Computed values

DFT-r2SCAN predicts that YAuZn2 (space group Cmcm) has an E_hull of 13 meV atom⁻¹, an E_coh of 3.21 eV/atom, a density of states at the Fermi level of 0.59 per eV per atom, a γ_bare of 5.60 mJ/(mol K²), a density ρ of 9.22 g cm⁻³ and an E_form (SOC) of -0.608 eV/atom. PBEsol+DMFT gives cubic Nb6AlSb (space group Pm-3) a Sommerfeld coefficient of 36.632 mJ/(mol K²). DFT-r2SCAN predicts that co-substituted AuSn4 (Co on 1/4 Au sites, Zn on 6/16 Sn sites) (remark: it fails the test of stability) has a relative volume of formation of 3.94 %, an energy of formation ΔEf of -0.0395 eV/atom and an energy with respect to the most stable combination of other phases of 0.0620 eV/atom. r2SCAN+rVV10 predicts that melt-quenched amorphous Si46C25N19H10 (at.%, density 2.580 g/cm³) (remark: a learned potential made the glass) has a phonon entropy Sph (T = 300 K) of 1.27 k_B per atom and a zero-point energy of 112 meV atom⁻¹. DFT-r2SCAN gives Ag4Zn15Al (space group P4/mmm) an E_hull of 50 meV atom⁻¹, an E_coh of 1.84 eV/atom, a density of states at the Fermi level of 0.29 per eV per atom, a γ_bare of 13.6 mJ/(mol K²) and a density ρ of 8.06 g cm⁻³. PBEsol+DMFT predicts that hexagonal TiCoGe (space group P-62m) (under 2.5 GPa pressure) has a Sommerfeld coefficient of 8.349 mJ/(mol K²). DFT-r2SCAN predicts that cubic Fe3PdN (space group Pm-3m) has an E_hull of 0.0 meV atom⁻¹, an E_coh of 4.73 eV/atom, a density of states at the Fermi level of 0.66 per eV per atom, a γ_bare of 7.75 mJ/(mol K²) and a density ρ of 8.41 g cm⁻³. DFT-r2SCAN gives monoclinic LaTaSe3 (space group C2/m) an E_hull of 88 meV atom⁻¹, an E_coh of 5.42 eV/atom, a density of states at the Fermi level of 0.34 per eV per atom, a γ_bare of 3.95 mJ/(mol K²), a density ρ of 7.57 g cm⁻³ and an E_form (SOC) of -1.519 eV/atom. DFT-r2SCAN predicts that Hf2RhGe2 (space group P4/mbm) has an E_hull of 33 meV atom⁻¹, an E_coh of 5.99 eV/atom, a density of states at the Fermi level of 0.40 per eV per atom, a γ_bare of 4.75 mJ/(mol K²), a density ρ of 11.78 g cm⁻³ and an E_form (SOC) of -0.803 eV/atom. PBEsol+DMFT gives the (100) tetragonal PdCuAsO surface (space group P4/nmm) (5.8 Å thick layer) a Sommerfeld coefficient of 11.496 mJ/(mol K²). PBEsol+DMFT predicts that cubic Laves phase HfNi2 has a Sommerfeld coefficient of 4.551 mJ/(mol K²). PBEsol+DMFT predicts that the (110) surface of NiB (space group I41/amd) (5.2 Å film) has a Sommerfeld coefficient of 2.338 mJ/(mol K²).